DFT results

- Sr2Y2O5 [Pbam, no. 55]: PET-MAD, harmonic, at constant volume, on a structure that the potential relaxed and DFT didn't lattice specific heat Cv at 298 K (harmonic phonons, ML potential) 190.8 J/(mol K)
- antiperovskite Fe3SnC [Pm-3m, no. 221]: r2SCAN meta-GGA ΔE_hull 171 meV/atom, cohesive energy Ec 4.80 eV per atom, total density of states (TDOS) at EF 0.42 per eV per atom, γ_band 4.90 mJ/(mol K²), density 8.17 g/cm^3, E_form (SOC) 0.172 eV per atom
- YCrCo6 [P4/mmm, no. 123]: PBEsol+DMFT Sommerfeld coefficient γ 47.144 mJ/(mol K²)
- Sc2TiB6 [P6/mmm]: r2SCAN meta-GGA ΔE_hull 16 meV/atom, cohesive energy Ec 6.50 eV per atom, total density of states (TDOS) at EF 0.27 per eV per atom, γ_band 5.76 mJ/(mol K²), density 3.93 g/cm^3
- LaMn2SiN [Cmcm, no. 63]: r2SCAN meta-GGA Cv (T = 50 K) 20.5 J/(mol K), Cv (T = 100 K) 58.0 J/(mol K), Cv (T = 200 K) 95.5 J/(mol K), Cv (T = 298 K) 109.0 J/(mol K), Cv (T = 600 K) 120.5 J/(mol K), Cv (T = 1000 K) 123.0 J/(mol K)
- NiSn(BO3)2 [R-3, no. 148]: r²SCAN+U entropy of lattice vibrations at 50 K 4 J/(mol K), entropy of lattice vibrations at 100 K 24 J/(mol K), entropy of lattice vibrations at 200 K 81 J/(mol K), entropy of lattice vibrations at 298 K 134 J/(mol K), entropy of lattice vibrations at 600 K 263 J/(mol K), entropy of lattice vibrations at 1000 K 376 J/(mol K)
- CsAg3Cl6 [P1, no. 1]: r²SCAN+rVV10 ΔE_hull 59 meV/atom, cohesive energy Ec 2.78 eV per atom, total density of states (TDOS) at EF 0.09 per eV per atom, γ_band 2.1 mJ/(mol K²), density 4.38 g/cm^3
- Ruddlesden-Popper SrLa2Al2O7 [I4/mmm, no. 139]: r2SCAN meta-GGA entropy of lattice vibrations at 50 K 12 J/(mol K), entropy of lattice vibrations at 100 K 54 J/(mol K), entropy of lattice vibrations at 200 K 151 J/(mol K), entropy of lattice vibrations at 298 K 235 J/(mol K), entropy of lattice vibrations at 600 K 416 J/(mol K), entropy of lattice vibrations at 1000 K 562 J/(mol K)